Computed values

trigonal BaHMgSb (P3m1, no. 156) | r2SCAN+rVV10 | effective mass of electrons in the (001) plane: 0.31 m₀ | me* along c: 0.78 m₀
orthorhombic GaO₆Y₃ (Cmc2₁, no. 36), at 5 GPa | HSE06+BSE | reflectance at 589 nm: 11.91 % | 589 nm refractive index: 2.054
monoclinic Ba₂F₄O₃W (Cc, no. 9), F vacancy (V_F), site 4a at 0.32 0.46 0.06, in the growth that favours it most | r2SCAN with HSE06 band edges (remark: further charges may be stable) | formation energy E_f of the defect with charge +1 for a Fermi level at the top of the valence band: -3.70 eV | formation energy E_f of the defect with charge 0 for a Fermi level at the top of the valence band: 0.53 eV
ZnN2F2 (P-3m1) | r2SCAN+rVV10 | second-order elastic constant C11: 91.4 GPa | second-order elastic constant C12: 37.9 GPa | second-order elastic constant C13: 11.5 GPa | second-order elastic constant C33: 23.2 GPa | second-order elastic constant C44: 1.8 GPa | second-order elastic constant C14: 0.5 GPa
BaSrAs2 (P-6m2) | r2SCAN | lowest optical phonon frequency at Γ (imaginary shown as negative): 91.32 1/cm
orthorhombic AgGa₅Zn₆ (Pmmm, no. 47) | r2SCAN (remark: elastically unstable) | calculated density: 7.05 g/cm^3
orthorhombic FHO (P2₁2₁2₁, no. 19) | r2SCAN+D4 | volume per atom: 9 A^3/atom
monoclinic Ca₂NbO₆Y (P2₁/c, no. 14), n-type carriers | HSE06 + SOC | Seebeck coefficient at 900 K and a carrier concentration of 1e+18 cm⁻³: -763 uV/K | Seebeck coefficient at 900 K and a carrier concentration of 1e+19 cm⁻³: -565 uV/K | Seebeck coefficient at 900 K and a carrier concentration of 1e+20 cm⁻³: -370 uV/K | Seebeck coefficient at 900 K and a carrier concentration of 1e+21 cm⁻³: -190 uV/K
zinc-blende CdS (F-43m), +0.75% uniaxial strain along [111] | PET-OMAD-S (machine-learned potential) | energy relative to the unstrained structure: 0.298 meV atom⁻¹ | uniaxial normal stress (compression negative): 0.507 GPa
BaSn0.75Hf0.25O3/SrHf0.25Zr0.75O3 heterojunction on BaSn0.75Hf0.25O3(001) | a dielectric-dependent hybrid + SOC (remark: this method failed a lab check: barrier for electrons) | barrier height for electrons going from BaSn0.75Hf0.25O3 to SrHf0.25Zr0.75O3: 1.46 eV
orthorhombic Mg₁₄SnV (Amm2, no. 38) | r2SCAN | EFG Vzz (V): 2.54 ×10²¹ V/m² | EFG asymmetry parameter η at the V site: 0.25 | V NQCC (absolute value): 3.19 MHz | highest ν_NQR(V): 0.679 MHz | EFG Vzz (Sn): -6.75 ×10²¹ V/m² | EFG asymmetry parameter η at the Sn site: 0.89
tetragonal AgZn₂Zr₂ (P4/mbm, no. 127) | r2SCAN | width of the hyperbolic frequency range: 0.00 eV | average interband dielectric loss factor ε″ over the 800–2500 nm band: 32